Zn3Au2Cu7 in P321, trigonal; DFT (PBE); volume of the unit cell: 162.7 Å³; number of formula units Z: 1; volume per atom: 13.56 Å³
1T-NbS2; HSE06+D3(BJ); unit cell volume: 53.24 Å³; number of atoms in the cell: 3
ZnHg4S4Se in R3m, rhombohedral; hybrid DFT (HSE06); cell volume (hexagonal axes): 761.4 Å³; number of formula units Z: 3; volume per atom: 25.38 Å³
Ir3Ca2As in R-3m, rhombohedral; DFT (r2SCAN); unit cell volume (hexagonal axes, 18 atoms): 318.0 Å³